Calculated properties

According to DFT (r2SCAN), V6GeAs (space group Pm-3, no. 200) has a magnetic moment of 0.00 μB per formula unit.
According to DFT (r2SCAN), LaGd2Ni9 (space group R-3m) has a magnetic moment of 12.79 μB per formula unit.
According to RPBE, H4MnO2Cl2 (space group C2/m, no. 12) (remark: other calculations of this phase find no net moment) has a magnetic moment of 5.00 μB per formula unit.
According to r2SCAN+rVV10, Sr2Fe3O5 (space group Cmmm, no. 65) (remark: another spin order may be lower) has a magnetic moment of 11.31 μB per formula unit.
At the DFT (r2SCAN) level, Ta6GeBi (space group Pmma, no. 51) shows a magnetic moment of 0.00 μB per formula unit.
According to DFT (PBEsol), BaIrSiO6 (space group P312, no. 149) (remark: another spin order may be lower) has a magnetic moment of 1.36 μB per formula unit.
At the DFT (r2SCAN) level, Na14MnCoO9 (space group P3, no. 143) (remark: another spin order may be lower) shows a magnetic moment of 8.0 μB per formula unit.
At the r2SCAN+U level, MnTa2O6 (space group P42/mnm) shows a magnetic moment of 0.00 μB per formula unit.
According to DFT (r2SCAN), SrPd3Si (space group P4/nmm, no. 129) has a magnetic moment of 0.00 μB per formula unit.
At the DFT (r2SCAN) level, Nb2VBi (space group P42/mmc) shows a magnetic moment of 0.00 μB per formula unit.
At the DFT (r2SCAN) level, BaCrHO2 (space group P4/mmm, no. 123) shows a magnetic moment of 0.00 μB per formula unit.
At the PBEsol+U level, MnAs2O6 (space group P-31m, no. 162) (remark: other calculations of this phase find no net moment) shows a magnetic moment of 5.00 μB per formula unit.
At the DFT (r2SCAN) level, LiNdPb6 (space group Fm-3m, no. 225) (remark: 4f moments left out) shows a magnetic moment of 0.00 μB per formula unit.
At the DFT (r2SCAN) level, Tl2AgBiF6 (space group P2_1/c, no. 14) shows a magnetic moment of 0.00 μB per formula unit.
According to DFT (r2SCAN), ThPdPb (space group F-43m) has a magnetic moment of 0.00 μB per formula unit.
At the HSE06+D3(BJ) level, Cu3AgBr4Cl4 (space group C2/m) (remark: another spin order may be lower) shows a magnetic moment of 2.80 μB per formula unit.
According to DFT (r2SCAN), Cr2Hg2C (space group P-3m1) has a magnetic moment of 0.00 μB per formula unit.
According to rVV10, orthorhombic perovskite samarium orthoferrite (remark: in its own antiferromagnetic order; 4f moments left out) has a magnetic moment of 0.00 μB per formula unit.
According to r2SCAN+rVV10, yttrium oxychloride (space group P2_13, no. 198) has a magnetic moment of 0.00 μB per formula unit.
At the r2SCAN+rVV10 level, BaAlC3 (space group P6/mmm, no. 191) shows a magnetic moment of 0.00 μB per formula unit.
According to r2SCAN+rVV10, KNa(N3)2 (space group C2/m) has a magnetic moment of 0.00 μB per formula unit.
At the r2SCAN+rVV10 level, Zn2SnS2Cl4 (space group P-4m2, no. 115) shows a magnetic moment of 0.00 μB per formula unit.
According to r2SCAN+U, MgVF6 (space group P-1, no. 2) (remark: the magnetic order is undecided) has a magnetic moment of 1.00 μB per formula unit.
At the DFT (r2SCAN) level, Zr3Sn2C2 (space group P-3m1) shows a magnetic moment of 0.00 μB per formula unit.
At the DFT (r2SCAN) level, BaLu2Se4 (space group Pnma, no. 62) shows a magnetic moment of 0.00 μB per formula unit.
At the r2SCAN+rVV10 level, BiSnF5 (space group Cc) shows a magnetic moment of 0.00 μB per formula unit.
According to DFT (r2SCAN), GdScBe2Si2 (space group P-6m2) has a magnetic moment of 7.6 μB per formula unit.
At the DFT (r2SCAN) level, NiAs-type PtSb (space group P63/mmc) shows a magnetic moment of 0.00 μB per formula unit.
According to DFT (r2SCAN), Na3LiBa (space group I4mm) has a magnetic moment of 0.00 μB per formula unit.
According to DFT (r2SCAN), Er4Lu3Pd4 (space group I4/mmm, no. 139) (remark: 4f moments left out) has a magnetic moment of 0.00 μB per formula unit.
At the HSEsol level, Nb2S9 (space group C2, no. 5) shows a magnetic moment of 0.00 μB per formula unit.
At the DFT (PBE) level, half-Heusler LaAuPb shows a magnetic moment of 0.00 μB per formula unit.